First-principles data

When Ga3N5Y2 (I4/mmm, no. 139) is calculated with DFT (PBEsol), the cell volume V is 235.6 Å³ and the number of atoms in the cell is 20.

We ran DFT (r2SCAN) on Co2S3Se (P2_12_12_1, no. 19) and found that its cell volume V is 360.0 Å³ and its number of formula units Z is 4.

When GePRu2Sr (I4mm, no. 107) is calculated with MACE-MPA-0 (machine-learned potential), the cell volume V (10 atoms) is 189.0 Å³.

When zinc-blende ZnS (F-43m) is calculated with DFT (PBE), the cell volume V (8 atoms) is 161.3 Å³ and the volume per atom is 20.16 Å³.

When InMg2Zr (P4/mmm, no. 123) is calculated with DFT (r2SCAN), the cell volume V (4 atoms) is 88.77 Å³.

We ran r2SCAN+rVV10 on NbP2S8 (Cmce, no. 64) and found that its cell volume V (Z = 8) is 2248 Å³.

When AtSbTe (C2/m, no. 12) is calculated with r2SCAN+rVV10, the cell volume V (12 atoms) is 442.6 Å³.

When IrNiRu2 (P3m1, no. 156) is calculated with MACE-MPA-0 (machine-learned potential), the cell volume V (Z = 1) is 53.50 Å³.

We ran BEEF-vdW on Mg2S3Sc2Te2 (P-3m1, no. 164) and found that its cell volume V is 246.1 Å³, its number of atoms in the cell is 9 and its volume per atom is 27.35 Å³.

When GaZnZr (C2/m, no. 12) is calculated with r2SCAN+D3(BJ)-ATM, the cell volume V (12 atoms) is 202.3 Å³.

We ran r2SCAN+rVV10 on AgPt2S3 (P6_3mc, no. 186) and found that its cell volume V is 443.5 Å³, its number of atoms in the cell is 24 and its volume per atom is 18.48 Å³.

We ran PET-MAD-S 1.6 (machine-learned potential) on Ra2ZrTiO6 (Fm-3m) and found that its cell volume V (40 atoms) is 577.2 Å³ and its volume per atom is 14.43 Å³.

When indium phosphide (R-3m, no. 166) is calculated with GFN1-xTB (tight binding), the cell volume V (hexagonal axes) is 332.1 Å³ and the number of atoms in the cell is 12.

We ran DFT (r2SCAN) on Au4Cu5Ga (P-1, no. 2) and found that its cell volume V (10 atoms) is 143.1 Å³ and its volume per atom is 14.31 Å³.

When Al5AsSeTe3 (Imm2, no. 44) is calculated with DFT (PBEsol), the cell volume V (Z = 2) is 440.3 Å³ and the volume per atom is 22.01 Å³.

When B7N8Sc (Cm, no. 8) is calculated with SevenNet-0+D3(BJ) (machine-learned potential), the cell volume V (32 atoms) is 298.1 Å³.